Simulation summary

Calculations on CsAuTe (Pmma, orthorhombic) with PET-OMat-S (machine-learned potential) (remark: doubtful: it relaxed to a cell whose proportions differ from the given one's by over 8%) yield a cell volume V (Z = 2) of 260.8 Å³.
Calculations on half-Heusler TiPtSn (F-43m) with PBE yield a conventional cell volume of 241.8 Å³ and a number of formula units Z of 4.
Calculations on marcasite-type RuAs2 with PBEsol yield a unit-cell volume of 99.44 Å³ and a number of atoms in the cell of 6.
With WC, we obtain for AgCuPdAl (F-43m, cubic) a cell volume of 225.8 Å³ and a number of atoms in the cell of 16.
With HSE06, we obtain for HgPb2ZnTe4 (C2/m, monoclinic) a conventional cell volume (16 atoms) of 489.8 Å³ and a volume per atom of 30.61 Å³.
With PBEsol, we obtain for Hg2SeTe (P3m1) a cell volume of 126.7 Å³ and a number of atoms in the cell of 4.
With SevenNet-l3i5 (machine-learned potential), we obtain for YGa4ScN6 (P3m1) a cell volume of 159.2 Å³ and a number of formula units Z of 1.
Calculations on Ta2V3Ni (R-3m) with optB88-vdW yield a cell volume V (hexagonal axes) of 260.7 Å³ and a number of atoms in the cell of 18.
With HSE06, we obtain for LaRuCoB2 (I-4m2, tetragonal) a volume of the unit cell (10 atoms) of 144.9 Å³.
With r²SCAN, we obtain for TlSbO4 (Cmmm) a volume of the conventional unit cell (Z = 2) of 158.8 Å³ and a volume per atom of 13.23 Å³.
With BLYP, we obtain for CdSc3O (Pm-3m, cubic) a cell volume V (5 atoms) of 90.62 Å³.
With r²SCAN, we obtain for Ti2IrRhCo2Al2 (P-4m2, tetragonal) a volume of the conventional unit cell (Z = 1) of 107.1 Å³.
With r²SCAN, we obtain for RbTlLiMnH6 (P3m1, trigonal) a conventional cell volume (Z = 1) of 138.0 Å³.
With rev-vdW-DF2, we obtain for chalcopyrite CdSnP2 (I-42d) a volume of the conventional unit cell (16 atoms) of 411.4 Å³ and a volume per atom of 25.71 Å³.
Calculations on Ti2Sn3S7Se3 (P3m1, trigonal) with rVV10 yield a unit cell volume (15 atoms) of 346.2 Å³.
With r²SCAN, we obtain for MoMn3Te4 (P-43m, cubic) (remark: doubtful) a unit cell volume (8 atoms) of 235.9 Å³ and a volume per atom of 29.48 Å³.
Calculations on Rh5In6 (Immm, orthorhombic) with PBEsol yield a volume of the conventional unit cell of 381.5 Å³ and a number of formula units Z of 2.
With LDA, we obtain for ScGaAl2N4 (P3m1, trigonal) a unit cell volume of 91.39 Å³ and a number of formula units Z of 1.
With r²SCAN, we obtain for Ag2Al (P21/m) a cell volume V of 99.36 Å³, a number of atoms in the cell of 6 and a volume per atom of 16.56 Å³.
Calculations on BP (R-3m, rhombohedral) with LDA yield a volume of the unit cell (hexagonal axes, 12 atoms) of 137.1 Å³.
With PBEsol+U, we obtain for CdZnGa4O8 (F-43m, cubic) a unit-cell volume of 610.4 Å³ and a number of formula units Z of 4.
With r²SCAN, we obtain for NbTiCN (I-4m2, tetragonal) a unit-cell volume (16 atoms) of 167.8 Å³ and a volume per atom of 10.49 Å³.
Calculations on TiSiO4 (Pnc2, orthorhombic) with rigid-ion Morse (force field) (remark: doubtful: it relaxed to a cell whose proportions differ from the given one's by over 8%) yield a volume of the unit cell of 117.7 Å³ and a number of formula units Z of 2.
With revPBE+D3, we obtain for γ-CsPbI3 (Pnma) a unit-cell volume (Z = 4) of 957.2 Å³ and a volume per atom of 47.86 Å³.
With LDA, we obtain for SnGe4STe4 (R3m) a unit cell volume (hexagonal axes) of 773.4 Å³ and a number of atoms in the cell of 30.
With r²SCAN, we obtain for LiGdHfO4 (P4_122, tetragonal) a volume of the conventional unit cell of 404.3 Å³ and a number of formula units Z of 4.
With rVV10, we obtain for C4H5N3O5 (P-1) a unit-cell volume (34 atoms) of 322.4 Å³ and a volume per atom of 9.481 Å³.
Calculations on Zr3B2S2 (P-6m2, hexagonal) with r²SCAN yield a cell volume V of 101.1 Å³ and a number of formula units Z of 1.
With optB88-vdW, we obtain for CsGaSbH (P3m1, trigonal) a cell volume V of 116.2 Å³ and a number of formula units Z of 1.
With MACE-MPA-0 (machine-learned potential), we obtain for CaNi4Si2 (P4_2/mnm, tetragonal) a cell volume of 190.2 Å³ and a number of formula units Z of 2.
With r²SCAN, we obtain for CsB3O5 (P2_12_12_1, orthorhombic) a cell volume V of 492.1 Å³ and a number of formula units Z of 4.
With r²SCAN, we obtain for Ag4Zn2TiGeSe8 (C2, monoclinic) a unit cell volume (32 atoms) of 797.2 Å³ and a volume per atom of 24.91 Å³.